First-principles data

## monoclinic Ba2GeSe4 (No. 11)
r²SCAN+rVV10 results
cell volume: 431.1 Å³
number of formula units Z: 2

## InS (R3m)
DFT-LDA results
volume of the unit cell (hexagonal axes, 12 atoms): 299.9 Å³

## Tc (Fm-3m)
PET-OMat-S (machine-learned potential) results
volume of the conventional unit cell: 57.90 Å³
number of atoms in the cell: 4

## tetragonal HfTaMnAu9 (No. 139)
PET-OMat-S (machine-learned potential) results
unit cell volume (Z = 4): 869.8 Å³
volume per atom: 18.12 Å³

## tetragonal tungsten digermanide (No. 139)
DFT-LDA results
volume of the unit cell: 87.66 Å³
number of atoms in the cell: 6

## orthorhombic Ru3CN2 (No. 38)
DFT (PBEsol) results
unit cell volume (12 atoms): 123.7 Å³

## 6H-CaAlSi (P63/mmc)
r2SCAN meta-GGA results
conventional cell volume (18 atoms): 400.9 Å³

## ScZr3N4 (Pm-3m)
N12 results
unit-cell volume: 92.08 Å³
number of formula units Z: 1

## monoclinic VAg4 (No. 12)
DFT (PBEsol) results
conventional cell volume (10 atoms): 162.8 Å³

## orthorhombic WMo3S8 (No. 63)
PET-OMat-S+D3(BJ) (machine-learned potential) results
volume of the unit cell: 841.7 Å³
number of formula units Z: 4
volume per atom: 17.54 Å³

## SnTe (R3m)
r2SCAN meta-GGA results
unit-cell volume (hexagonal axes, Z = 3): 197.2 Å³

## orthorhombic lithium cuprate (No. 71)
PET-OMat-S (machine-learned potential) results
unit cell volume (Z = 2): 100.4 Å³

## monoclinic RbSb2 (No. 12)
DFT (PBEsol) results
cell volume: 475.0 Å³
number of atoms in the cell: 12

## tetragonal NaMg2AlSe4 (No. 121)
HSE06 hybrid DFT results
cell volume V (16 atoms): 421.9 Å³

## Cu2O (Pn-3m)
DFT-LDA results
unit cell volume (6 atoms): 73.11 Å³

## rhombohedral Cu7Al (No. 166)
GFN1-xTB (tight binding) results
conventional cell volume (hexagonal axes, Z = 3): 356.1 Å³

## tetragonal Pd5BiSe2 (No. 139)
r²SCAN+rVV10 results
unit cell volume (Z = 2): 302.1 Å³

## MoWCr4 (Pmma)
PET-OMat-S (machine-learned potential) results
unit-cell volume: 157.3 Å³
number of atoms in the cell: 12

## MgPtGa4 (Cmcm)
r2SCAN meta-GGA results
unit-cell volume: 421.2 Å³
number of atoms in the cell: 24
volume per atom: 17.55 Å³

## tetragonal CuAlP4 (No. 78)
r2SCAN meta-GGA results
unit-cell volume: 454.3 Å³
number of formula units Z: 4

## tetragonal SrMgRh2N2 (No. 123)
r2SCAN meta-GGA results
unit-cell volume (6 atoms): 96.80 Å³

## trigonal SnNbS4 (No. 156)
r²SCAN+D3(BJ) results
conventional cell volume: 127.7 Å³
number of formula units Z: 1

## monoclinic cesium lanthanum sulfate (No. 14)
r2SCAN meta-GGA results
volume of the unit cell (Z = 4): 757.0 Å³
volume per atom: 15.77 Å³

## orthorhombic RuAl7 (No. 69)
PET-OMat-S (machine-learned potential) results
cell volume V: 492.1 Å³
number of formula units Z: 4